DFT results

Task: estimate the MACE-MPA-0 (machine-learned potential) result for Sc2O2Te [P-3m1].
Answer: unit cell volume (Z = 1) 80.71 Å³

Task: estimate the GGA-PBEsol result for CaAl2HfO6 [I-42m].
Answer: unit cell volume (20 atoms) 193.9 Å³ and volume per atom 9.694 Å³

Task: estimate the r²SCAN result for Sb2O5 [Pbam].
Answer: unit cell volume (Z = 2) 170.3 Å³

Task: estimate the r²SCAN result for Hf5Rh2In4 [Pbam].
Answer: unit cell volume (Z = 2) 441.3 Å³ and volume per atom 20.06 Å³

Task: estimate the GGA-PBEsol result for CaMgAg [Pnma].
Answer: unit cell volume 289.4 Å³, number of formula units Z 4 and volume per atom 24.12 Å³

Q: What does MACE-MPA-0 (machine-learned potential) give for zincblende BeS?
A: The unit cell volume (Z = 4) is 114.8 Å³.

Task: estimate the r²SCAN result for PtAg2Zn5 [I4/mmm].
Answer: unit cell volume (16 atoms) 236.2 Å³

Q: What does GFN1-xTB (tight binding) give for zincblende GaAs?
A: The unit cell volume (Z = 4) is 192.6 Å³.

Task: estimate the r²SCAN result for PbSn5Te6 [C2/m].
Answer: unit cell volume 787.4 Å³ and number of atoms in the cell 24

Q: What does mBEEF give for ZnSbAs [P3m1]?
A: The unit cell volume (3 atoms) is 63.90 Å³ and the volume per atom is 21.30 Å³.

Q: What does r²SCAN+rVV10 give for (SF3)(BF4) [P31c]?
A: The unit cell volume (18 atoms) is 275.9 Å³.

Q: What does WC give for YTaO4 [Cmmm]?
A: The unit cell volume (12 atoms) is 157.5 Å³ and the volume per atom is 13.12 Å³.

Q: What does r²SCAN+rVV10 give for In2ZrSe3 [P21/m]?
A: The unit cell volume is 325.8 Å³ and the number of atoms in the cell is 12.

Q: What does GGA-PBE give for TiVSi4 [Pm]?
A: The unit cell volume is 82.34 Å³, the number of formula units Z is 1 and the volume per atom is 13.72 Å³.

Q: What does r²SCAN give for GdScCu2O2Te2 [P4mm]?
A: The unit cell volume (Z = 1) is 143.4 Å³ and the volume per atom is 17.92 Å³.

Q: What does r²SCAN give for Cd2MnOsO6 [P2_1/m]?
A: The unit cell volume is 225.0 Å³ and the number of formula units Z is 2.

Task: estimate the GGA-PBEsol result for stannite-type Cu2CdGeTe4.
Answer: unit cell volume 447.1 Å³ and number of formula units Z 2

Q: What does vdW-DF give for HgO [R3m] (remark: doubtful: it relaxed to a cell whose proportions differ from the given one's by over 8%)?
A: The unit cell volume (hexagonal axes) is 314.6 Å³ and the number of atoms in the cell is 18.

Task: estimate the r²SCAN result for Cu3S4 [P-3m1].
Answer: unit cell volume (7 atoms) 119.3 Å³

Q: What does MACE-MPA-0 (machine-learned potential) give for Sc2TiNbGe2 [P-4m2]?
A: The unit cell volume (Z = 1) is 111.2 Å³.

Task: estimate the r²SCANh result for Ti5V2O13 [P-1].
Answer: unit cell volume 414.0 Å³ and number of atoms in the cell 40

Q: What does r²SCAN give for Y7CoAl24O48 [C2]?
A: The unit cell volume (Z = 2) is 1699 Å³ and the volume per atom is 10.62 Å³.

Task: estimate the r²SCAN result for Zn2SnGe2O8 [C2/c].
Answer: unit cell volume 579.3 Å³ and number of formula units Z 4

Q: What does LDA give for VFeCoNi [Pmmm]?
A: The unit cell volume (Z = 1) is 41.41 Å³ and the volume per atom is 10.35 Å³.

Q: What does N12-SX give for LaHTeSe [Pm]?
A: The unit cell volume is 221.4 Å³ and the number of formula units Z is 2.

Task: estimate the r²SCAN+rVV10 result for CaAl2Te4 [P4/nbm].
Answer: unit cell volume 437.6 Å³ and number of atoms in the cell 14

Task: estimate the r²SCAN result for PbZr2O2 [I4/mmm].
Answer: unit cell volume (Z = 2) 163.0 Å³

Q: What does r²SCAN give for InY2AlN4 [P-4m2]?
A: The unit cell volume (8 atoms) is 119.4 Å³.

Task: estimate the MACE-MPA-0 (machine-learned potential) result for Zr4O [Pm-3m].
Answer: unit cell volume (Z = 1) 94.80 Å³

Task: estimate the r²SCAN result for MgTiCoIr [F-43m].
Answer: unit cell volume 223.7 Å³ and number of atoms in the cell 16

Task: estimate the LDA result for K2Cu2STe [Amm2].
Answer: unit cell volume 343.4 Å³, number of formula units Z 2 and volume per atom 28.62 Å³

Task: estimate the r²SCAN result for MnBe2 [Fd-3m].
Answer: unit cell volume (24 atoms) 224.4 Å³